Computed values

With PBE, we obtain for K2CrSe2 (Cmcm) a maximum local magnetic moment of 3.24 μ_B, a saturation magnetisation μ_0M_s of 0.00 T and a min(E<sub>non</sub>-FM) − E<sub>FM</sub> of -143 meV per magnetic atom. Calculations on MnPd2F6 (Pnnm) with r2SCAN+U yield a maximum local magnetic moment of 4.18 μ_B, a saturation magnetisation μ_0M_s of 0.00 T and a min(E<sub>non</sub>-FM) − E<sub>FM</sub> of -101 meV per magnetic atom. Calculations on NaMnTe2 (P312) with r2SCAN yield a maximum local magnetic moment of 4.38 μ_B, a saturation magnetisation μ_0M_s of 0.43 T, an absolute spin polarisation at the Fermi level of 100 % and a min(E<sub>non</sub>-FM) − E<sub>FM</sub> of 30 meV per magnetic atom. Calculations on LiMnPtSn (F-43m) with PBE yield a maximum local magnetic moment of 3.82 μ_B, a saturation magnetisation μ_0M_s of 0.73 T, an absolute spin polarisation at the Fermi level of 98 % and a min(E<sub>non</sub>-FM) − E<sub>FM</sub> of 146 meV per magnetic atom. With r2SCAN, we obtain for CrIr<sub>2</sub>Pt (#152) a maximum local magnetic moment of 2.59 μ_B, a saturation magnetisation μ_0M_s of 0.39 T, an absolute spin polarisation at the Fermi level of 47 % and a min(E<sub>non</sub>-FM) − E<sub>FM</sub> of 80 meV per magnetic atom. Calculations on BaFe4As12 (Im-3) with r2SCAN yield a maximum local magnetic moment of 0.88 μ_B, a saturation magnetisation μ_0M_s of 0.08 T, an absolute spin polarisation at the Fermi level of 95 % and a min(E<sub>non</sub>-FM) − E<sub>FM</sub> of 15 meV per magnetic atom. Calculations on cesium chromium tribromide (#127) with r2SCAN+U+rVV10 yield a maximum local magnetic moment of 3.61 μ_B, a saturation magnetisation μ_0M_s of 0.31 T, an absolute spin polarisation at the Fermi level of 100 % and a min(E<sub>non</sub>-FM) − E<sub>FM</sub> of 10 meV per magnetic atom. With r2SCAN+U, we obtain for Mn<sub>3</sub>Pd<sub>2</sub>F<sub>10</sub> (#113) a maximum local magnetic moment of 4.27 μ_B, a saturation magnetisation μ_0M_s of 0.00 T and a min(E<sub>non</sub>-FM) − E<sub>FM</sub> of -6 meV per magnetic atom. With r2SCAN+rVV10, we obtain for Rb<sub>2</sub>FeI<sub>4</sub> (#4) a maximum local magnetic moment of 3.43 μ_B, a saturation magnetisation μ_0M_s of 0.00 T and a min(E<sub>non</sub>-FM) − E<sub>FM</sub> of -4 meV per magnetic atom. Calculations on europium manganite (#62) with PBE yield a maximum local magnetic moment of 6.26 μ_B, a saturation magnetisation μ_0M_s of 0.62 T, an absolute spin polarisation at the Fermi level of 75 % and a min(E<sub>non</sub>-FM) − E<sub>FM</sub> of -23 meV per magnetic atom. With PBE, we obtain for EuGd<sub>2</sub>O<sub>4</sub>Br (#123) a maximum local magnetic moment of 6.73 μ_B, a saturation magnetisation μ_0M_s of 0.00 T and a min(E<sub>non</sub>-FM) − E<sub>FM</sub> of -8 meV per magnetic atom. Calculations on TlFeF<sub>4</sub> (#123) with r2SCAN+U yield a maximum local magnetic moment of 4.04 μ_B, a saturation magnetisation μ_0M_s of 0.00 T and a min(E<sub>non</sub>-FM) − E<sub>FM</sub> of -118 meV per magnetic atom.